First-principles data

Q: What does MACE-MPA-0 (machine-learned potential) give for pyrite-type SnO2 [Pa-3]?
A: The conventional cell volume is 137.2 Å³, the number of atoms in the cell is 12 and the volume per atom is 11.44 Å³.

Task: estimate the DFT-PBEsol result for NiPt6In [P4/mmm].
Answer: cell volume 119.5 Å³ and number of atoms in the cell 8

Q: What does PET-OMat-S (machine-learned potential) give for ZrC [P63mc]?
A: The unit cell volume is 123.1 Å³ and the number of atoms in the cell is 8.

Q: What does PET-OMat-S (machine-learned potential) give for PtNi3Cu2 [P-3m1]?
A: The volume of the unit cell is 143.6 Å³ and the number of atoms in the cell is 12.

Q: What does DFT-r2SCAN give for LaCoGa2 [Cmcm]?
A: The unit cell volume is 299.0 Å³ and the number of atoms in the cell is 16.

Q: What does DFT-PBEsol give for Mg2YPd3 [P4/mmm]?
A: The unit cell volume (6 atoms) is 104.2 Å³ and the volume per atom is 17.37 Å³.

Q: What does PET-MAD-S 1.6 (machine-learned potential) give for MgLuPd4In2 [R-3m]?
A: The unit cell volume (hexagonal axes, 24 atoms) is 422.2 Å³.

Q: What does rVV10 give for spinel CdGa2O4 [Fd-3m]?
A: The cell volume V (56 atoms) is 678.5 Å³.

Q: What does r²SCAN+rVV10 give for CsNaPo [P4/nmm]?
A: The volume of the conventional unit cell (6 atoms) is 252.5 Å³.

Q: What does HSE06+D3 give for Zn2P2Se6 [R-3]?
A: The cell volume (hexagonal axes) is 646.5 Å³, the number of formula units Z is 3 and the volume per atom is 21.55 Å³.

Q: What does DFT (LDA) give for ordered In0.75Ga0.25Sb [I-42m]?
A: The cell volume (16 atoms) is 506.8 Å³ and the volume per atom is 31.67 Å³.

Task: estimate the r²SCAN+rVV10 result for Cs2LiAlCl6 [P-3m1].
Answer: cell volume V 261.0 Å³, number of formula units Z 1 and volume per atom 26.10 Å³

Task: estimate the WC result for BaHSI [P63mc].
Answer: cell volume 259.6 Å³ and number of formula units Z 2

Task: estimate the DFT-PBEsol result for rock-salt NbC [Fm-3m].
Answer: cell volume 88.86 Å³ and number of formula units Z 4

Task: estimate the DFT-HSE06 result for NbW3 [Immm].
Answer: unit-cell volume (16 atoms) 259.4 Å³

Q: What does DFT-r2SCAN give for GdAuAl3 [I4mm]?
A: The unit cell volume is 196.4 Å³ and the number of formula units Z is 2.

Q: What does PET-MAD-S 1.6 (machine-learned potential) give for β-Ag2Te [P21/c]?
A: The cell volume is 277.4 Å³ and the number of formula units Z is 4.

Task: estimate the DFT-PBE result for DyCuAs2 [P4/nmm].
Answer: unit cell volume 150.7 Å³ and number of atoms in the cell 8

Q: What does rVV10 give for ZrSSe [Pmn21]?
A: The cell volume is 300.1 Å³, the number of formula units Z is 4 and the volume per atom is 25.01 Å³.

Q: What does DFT-r2SCAN give for Mn2GaSi [P312]?
A: The volume of the conventional unit cell (48 atoms) is 663.4 Å³ and the volume per atom is 13.82 Å³.

Task: estimate the CHGNet 0.3.0 (machine-learned potential) result for LiFeBiNbO6 [Pm].
Answer: unit cell volume (Z = 1) 144.2 Å³ and volume per atom 14.42 Å³

Task: estimate the DFT-PBE result for Lu3Sm2Fe19B6 [P6/mmm].
Answer: volume of the conventional unit cell (Z = 1) 376.2 Å³

Task: estimate the r²SCAN+rVV10 result for bcc Tl.
Answer: unit cell volume 58.52 Å³ and number of atoms in the cell 2

Q: What does DFT-r2SCAN give for Mg5Pd6Si [Cmmm]?
A: The cell volume is 367.0 Å³ and the number of atoms in the cell is 24.

Q: What does DFT-r2SCAN give for HBO2 [Pc]?
A: The cell volume V is 109.0 Å³, the number of formula units Z is 4 and the volume per atom is 6.810 Å³.

Q: What does DFT-r2SCAN give for cubic perovskite SrNbO3 [Pm-3m]?
A: The cell volume V is 67.43 Å³, the number of atoms in the cell is 5 and the volume per atom is 13.49 Å³.

Q: What does PET-OMat-S (machine-learned potential) give for MnWF6 [R-3]?
A: The unit cell volume (hexagonal axes, Z = 3) is 399.9 Å³.

Q: What does DFT-HSE06 give for ScCu2AlGa2 [Cccm]?
A: The unit cell volume (Z = 4) is 375.2 Å³.

Task: estimate the PET-OMat-S (machine-learned potential) result for TiWIrCu [P4mm].
Answer: conventional cell volume 58.44 Å³, number of formula units Z 1 and volume per atom 14.61 Å³

Task: estimate the TM result for YGaO2S [P4mm].
Answer: unit-cell volume (Z = 1) 77.34 Å³

Task: estimate the DFT-r2SCAN result for BiZr2O2 [I4/mmm].
Answer: cell volume V 162.9 Å³ and number of atoms in the cell 10

Task: estimate the PET-MAD-S 1.6 (machine-learned potential) result for BaSrAg2Sn12 [I4/mmm].
Answer: conventional cell volume 958.8 Å³ and number of formula units Z 2